tetragonal ZrVC$_{2}$ (P4/mmm, no. 123) / PET-OMAD-S (machine-learned potential) / minimum optical phonon frequency ω$_{min}$ at the Γ point (imaginary modes negative): 228.9 cm^-1
cubic Laves phase NaAu$_{2}$ / PBEsol / minimum optical phonon frequency ω$_{min}$ at the Γ point (imaginary modes negative): 59.71 cm^-1 / electron-phonon coupling parameter: 0.239 / electron MFP at 300 K: 18.72 nm
CdTe (cadmium telluride), +1% biaxial strain in the (001) plane / LDA / minimum optical phonon frequency ω$_{min}$ at the Γ point (imaginary modes negative): 146.0 cm^-1
rhombohedral CaMgGe$_{2}$O$_{6}$ (R-3, no. 148) / PBEsol / minimum optical phonon frequency ω$_{min}$ at the Γ point (imaginary modes negative): 152.0 cm^-1 / mean electronic dielectric constant ε$_{∞}$: 3.267 / direction-averaged CLTE at 300 K: 7.729 ppm/°C / α$_{⊥c}$(300 K): 7.260 ppm/°C / linear thermal expansion coefficient parallel to the c axis at 300 K: 8.668 ppm/°C / average Grüneisen parameter at 300 K: 1.010